DFT results

Compound	Symmetry	Functional	Result
WCr₅	Cmmm, orthorhombic	r2SCAN	mean Bader effective charge Q_B of W -0.62 e; mean Bader effective charge Q_B of Cr 0.12 e
Cu5Zn2Al2	C2/m	r2SCAN	mean Bader effective charge Q_B of Cu -0.56 e; mean Bader effective charge Q_B of Zn -0.08 e; mean Bader effective charge Q_B of Al 1.48 e
Na₂BiSbSe₄	I4̄m2, tetragonal	r²SCAN+rVV10	mean Bader effective charge Q_B of Na 0.85 e; mean Bader effective charge Q_B of Bi 1.17 e; mean Bader effective charge Q_B of Sb 1.00 e; mean Bader effective charge Q_B of Se -0.97 e
Sc₄Sb₂O	I4/mmm, tetragonal	r2SCAN	mean Bader effective charge Q_B of Sc 1.44 e; mean Bader effective charge Q_B of Sb -2.14 e; mean Bader effective charge Q_B of O -1.50 e
HfMnP	Pnma, orthorhombic	r2SCAN	mean Bader effective charge Q_B of Hf 1.52 e; mean Bader effective charge Q_B of Mn 0.19 e; mean Bader effective charge Q_B of P -1.71 e
Ag₂Zn₂Sn	P4/mbm, tetragonal	r2SCAN	mean Bader effective charge Q_B of Ag -0.26 e; mean Bader effective charge Q_B of Zn 0.16 e; mean Bader effective charge Q_B of Sn 0.19 e
lutetium carbodiimide (Lu₂(CN₂)₃)	R3̄c, rhombohedral	r2SCAN	mean Bader effective charge Q_B of Lu 2.21 e; mean Bader effective charge Q_B of C 1.83 e; mean Bader effective charge Q_B of N -1.65 e
Mg₂ZnIn	Pmmm, orthorhombic	r2SCAN	mean Bader effective charge Q_B of Mg 1.47 e; mean Bader effective charge Q_B of Zn -1.48 e; mean Bader effective charge Q_B of In -1.45 e
tantalum triselenide (TaSe₃)	P2₁/m, monoclinic	r²SCAN+rVV10	mean Bader effective charge Q_B of Ta 1.83 e; mean Bader effective charge Q_B of Se -0.61 e
La6Co3Cu	P21/m	r2SCAN	mean Bader effective charge Q_B of La 0.96 e; mean Bader effective charge Q_B of Co -1.50 e; mean Bader effective charge Q_B of Cu -1.23 e
Nb4AuC2Sb	P-6m2	r2SCAN	mean Bader effective charge Q_B of Nb 1.43 e; mean Bader effective charge Q_B of Au -1.12 e; mean Bader effective charge Q_B of C -1.90 e; mean Bader effective charge Q_B of Sb -0.79 e
ZnIn2CrO6	P1	r²SCAN+U	mean Bader effective charge Q_B of Zn 1.36 e; mean Bader effective charge Q_B of In 1.97 e; mean Bader effective charge Q_B of Cr 2.07 e; mean Bader effective charge Q_B of O -1.23 e
GaVMoO₆	P4₂nm, tetragonal	r²SCAN+U	mean Bader effective charge Q_B of Ga 2.04 e; mean Bader effective charge Q_B of V 2.26 e; mean Bader effective charge Q_B of Mo 2.72 e; mean Bader effective charge Q_B of O -1.17 e
KGeH2	P1	r2SCAN	mean Bader effective charge Q_B of K 0.82 e; mean Bader effective charge Q_B of Ge 0.11 e; mean Bader effective charge Q_B of H -0.47 e
BaNi₉As₅	P6₃/mmc, hexagonal	r2SCAN	mean Bader effective charge Q_B of Ba 1.35 e; mean Bader effective charge Q_B of Ni 0.03 e; mean Bader effective charge Q_B of As -0.32 e
CaLuAgS₃	C2/m, monoclinic	r2SCAN	mean Bader effective charge Q_B of Ag 0.35 e; mean Bader effective charge Q_B of Ca 1.56 e; mean Bader effective charge Q_B of Lu 1.99 e; mean Bader effective charge Q_B of S -1.30 e
Pd₈Zn₂Se	P4/mmm, tetragonal	r2SCAN	mean Bader effective charge Q_B of Pd -0.13 e; mean Bader effective charge Q_B of Zn 0.58 e; mean Bader effective charge Q_B of Se -0.13 e
Hf₃O	P6₃22, hexagonal	r2SCAN	mean Bader effective charge Q_B of Hf 0.50 e; mean Bader effective charge Q_B of O -1.51 e
Bi2NbO5F	Pca21	r2SCAN	mean Bader effective charge Q_B of Bi 2.03 e; mean Bader effective charge Q_B of Nb 2.88 e; mean Bader effective charge Q_B of O -1.22 e; mean Bader effective charge Q_B of F -0.82 e
ordered Cs₁.₅Na₀.₅ZnF₄	P3̄m1, trigonal	r2SCAN	mean Bader effective charge Q_B of Cs 0.92 e; mean Bader effective charge Q_B of Na 0.91 e; mean Bader effective charge Q_B of Zn 1.43 e; mean Bader effective charge Q_B of F -0.82 e
Na₅CuO₄	P4/nmm, tetragonal	r2SCAN	mean Bader effective charge Q_B of Na 0.85 e; mean Bader effective charge Q_B of Cu 1.03 e; mean Bader effective charge Q_B of O -1.32 e
La₅Zn₅Ga₂	C2/m, monoclinic	r2SCAN	mean Bader effective charge Q_B of La 1.24 e; mean Bader effective charge Q_B of Zn -0.84 e; mean Bader effective charge Q_B of Ga -0.99 e
LiAlGeS4	I-4	r2SCAN	mean Bader effective charge Q_B of Li 0.89 e; mean Bader effective charge Q_B of Al 2.34 e; mean Bader effective charge Q_B of Ge 1.45 e; mean Bader effective charge Q_B of S -1.17 e
Zr₃RuS₆	R3̄, rhombohedral	r2SCAN	mean Bader effective charge Q_B of Zr 1.99 e; mean Bader effective charge Q_B of Ru 0.62 e; mean Bader effective charge Q_B of S -1.10 e
DB-TTF (C₁₄H₈S₄)	P2/c, monoclinic	r²SCAN+rVV10	mean Bader effective charge Q_B of C -0.09 e; mean Bader effective charge Q_B of H 0.06 e; mean Bader effective charge Q_B of S 0.18 e
Sc₁₂Co₆Zn	Im3̄, cubic	r2SCAN	mean Bader effective charge Q_B of Sc 1.24 e; mean Bader effective charge Q_B of Co -1.87 e; mean Bader effective charge Q_B of Zn -2.45 e
MgHgPtO4	Imma	r2SCAN	mean Bader effective charge Q_B of Mg 1.75 e; mean Bader effective charge Q_B of Hg 1.02 e; mean Bader effective charge Q_B of Pt 1.56 e; mean Bader effective charge Q_B of O -1.08 e
Cs₆RaBr₈	R3̄, rhombohedral	r²SCAN+rVV10	mean Bader effective charge Q_B of Cs 0.84 e; mean Bader effective charge Q_B of Ra 1.57 e; mean Bader effective charge Q_B of Br -0.82 e
Ca₂FeSbO₆	I4/m, tetragonal	r²SCAN+U	mean Bader effective charge Q_B of Ca 1.63 e; mean Bader effective charge Q_B of Fe 1.98 e; mean Bader effective charge Q_B of Sb 3.07 e; mean Bader effective charge Q_B of O -1.38 e
NbO(PO4)	Pnma	r2SCAN	mean Bader effective charge Q_B of Nb 2.96 e; mean Bader effective charge Q_B of P 3.91 e; mean Bader effective charge Q_B of O -1.37 e
Ba₂PdPtGa₆	R3̄m, rhombohedral	r2SCAN	mean Bader effective charge Q_B of Ba 1.24 e; mean Bader effective charge Q_B of Pd -0.94 e; mean Bader effective charge Q_B of Pt -1.34 e; mean Bader effective charge Q_B of Ga -0.03 e
Rb₅Hg₂F₁₂	C2/m, monoclinic	r2SCAN	mean Bader effective charge Q_B of Rb 0.92 e; mean Bader effective charge Q_B of Hg 1.42 e; mean Bader effective charge Q_B of F -0.62 e